DFT results

Formula; Space group; Theory; Result
BaCu2BiSb; P4/nmm; r2SCAN+rVV10; "unit cell volume 241.7 Å³; number of atoms in the cell 10"
Ta5NbC2N4; Amm2; MACE-MPA-0 (machine-learned potential); "cell volume V 276.3 Å³; number of formula units Z 2"
lutetium tantalate; I41/amd; GGA-PBE; "cell volume 346.8 Å³; number of atoms in the cell 24"
PmPo; Fm-3m; vdW-DF; "cell volume V 285.5 Å³; number of formula units Z 4"